At the r²SCAN level, RbF3 [P212121] shows an energy above the convex hull of 0.0 meV/atom, an atomisation energy per atom of 2.41 eV atom⁻¹ and a mass per unit volume of 3.28 g cm⁻³. According to r²SCAN+U shifted to the HSE06 gap, holmium manganite [P63cm] (remark: 4f levels left out) has a calculated energy difference ΔE (absorption onset minus band gap) of 0.01 eV, an optical absorption edge at 10 μm⁻¹ (direct transitions only) of 4.00 eV, a direct contribution to the absorption coefficient at 589 nm of 0.00 per μm and an ideal PCE at 0.5 μm absorber thickness (direct transitions only) of 10.0 %. At the r²SCAN level, CuBSSe [Cc] shows a direction-averaged hole mass mh (harmonic mean) of 0.400 m0. At the r²SCAN level, Ra2CeO4 [Pbam] shows an electron effective mass mn* (density of states) of 26 m0, an effective density of states for electrons at T = 300 K of 3.4e+21 cm^-3, an energy of the next conduction band above the lowest one of 0.00 eV, a hole effective mass mp* of 4.0 m0, an effective hole mass for density of states calculations of 8.4 m0 and a Nv at 300 K of 6.1e+20 cm^-3. At the r²SCAN level, the AlGaN2(0001)–TiNi3 interface shows an interface energy per unit area of 1.76 J/m2. At the r²SCAN level, LuSF [R-3m] shows a Vzz(S) of 1.37 ×10²¹ V/m², a (Vxx − Vyy)/Vzz at the S site of 0.00, a magnitude of CQ(S) of 2.31 MHz, a highest-frequency S NQR line of 1.15 MHz, a Vzz(F) of -2.70 ×10²¹ V/m² and a (Vxx − Vyy)/Vzz at the F site of 0.00. At the r²SCAN level, PbPdSi(P2O7)2 [P21/m] shows a frequency of the strongest IR mode of 979 1/cm, an integrated IR intensity (strongest peak) of 2212 km/mol, a summed IR intensity ΣI_IR of 18581 km/mol and a highest infrared-active longitudinal optical mode frequency of 1269 1/cm. At the r²SCAN+rVV10 level, Im-3m Ta(110)/F-43m CdTe(110) shows a minimum interfacial distance of 2.78 Å and an interfacial dipole shift of 1.09 eV. According to r²SCAN+rVV10, HgBeTe2 [I-42d] has a cell volume per atom of 27.8 Å³/atom. At the HSE level, NiPS4 [P-1] shows a calculated band gap Eg of 1.60 eV. At the r²SCAN level, a neutral Zn vacancy (next to 4 Al, 4 Ta and 4 Zn) in Ta2Zn3Al3 [Pmmm] (vs. pure elements, 32 atoms/cell) shows an E_form of 1.32 eV. According to PET-MAD-S 1.6 (machine-learned potential), MgTi2Sn [P4/mmm] has a lowest zone-center optical phonon frequency (negative if imaginary) of 165.3 1/cm. At the DD-RSH-CAM level, O vacancy in BaGeSi3O9 [P-6c2] (site 6k at 0.41 0.26 0.25) (remark: further charges may be stable) shows a trap level Et − Ev (2+/0) of 4.32 eV and a trap depth Ec − Et (2+/0) of 4.12 eV. At the r²SCAN+U level, SrLaCrO4 [I4mm] shows a hole effective mass in the ab plane of 2.7 m0. At the PBEsol+DMFT level, VTiNbS6 [Cm] (uniaxially strained by -2.25% along [010]) shows a largest local d moment surviving at long times in the paramagnet of 0.710 Bohr magnetons, an instantaneous d-shell moment (maximum over sites) of 1.863 Bohr magnetons and a quasiparticle mass enhancement 1/Z of 1.423. At the HSE level, Ca2YNbO6 [P21/c] shows a high-frequency relative permittivity of 4.02, a refraction index of 2.00, an optical birefringence of 0.025, a sub-gap reflectivity R of 0.112 and an electronic contribution to the polarizability of 15.6 Å³ per formula unit. According to r²SCAN, CaPd2P2 [I4/mmm] has a relative increase in electrical resistivity with temperature at 300 K of 0.36 % per K, a 77 K resistivity of 3.5 μΩ cm, a 8 nm wire resistivity at 300 K along the best of three axes of 20 μΩ cm, a current-weighted electron mean free path at 300 K of 7.2 nm, a Drude relaxation time at 300 K of 9.4 fs and an electronic thermal conductivity LσT at 300 K (Wiedemann–Franz) of 36 W/(m·K). According to HSE, C9H14O5 [P21] has a calculated lowest direct bandgap of 6.17 eV and a calculated band gap with SOC of 6.16 eV. At the r²SCAN level, Sc2Pt4GaAl [P-3m1] shows a reflectivity (450 nm) of 45 %, a reflectivity (550 nm) of 44 %, a reflectivity (633 nm) of 49 % and a reflectivity (650 nm) of 50 %. According to B3LYP, sulfur(IV) oxide [P212121] (8 GPa) has a calculated band gap Eg of 3.70 eV. According to r²SCAN, gallium orthovanadate [C2/m] (T/K = 300) has a lattice contribution to the thermal conductivity along a within one grain of size 100 nm of 2.9 W/(m·K), a grain-interior phonon thermal conductivity parallel to b at 100 nm grain size of 5.8 W/(m·K) and a c-axis κph within one 100 nm crystallite of 2.5 W/(m·K). According to r²SCAN, Cs2AgYF6 [Fm-3m] has an Y–F nearest-neighbor distance of 2.17 Å, an Ag–F nearest-neighbor distance of 2.44 Å and a Cs–F nearest-neighbor distance of 3.26 Å. According to AMSET without the carriers' screening of phonons (r²SCAN's bands fitted to HSE06's, with spin-orbit coupling), La3BiO7 [Cmcm] (temperature: 900, bands: hse06, carriers: electrons, doping: 19) has an AMSET-calculated electron mobility μe at 900 K of 3 cm²/(V s), a second-best-axis μn at 900 K computed with AMSET of 2 cm²/(V s), a polar optical phonon (POP) fraction of intrinsic electron scattering at 900 K of 99 %, an electron POP scattering rate at 900 K (undoped crystal) of 767.8 per ps, a μe (n = 10¹⁹ cm⁻³, 900 K, AMSET) of 3 cm²/(V s) and an AMSET n-type conductivity at 900 K for n = 10¹⁹ cm⁻³ of 4 S/cm. According to r²SCAN, PdGeTeO6 [P-31c] has a hole effective mass in the ab plane of 9.1 m0 and a hole effective mass along the c axis of 4.9 m0.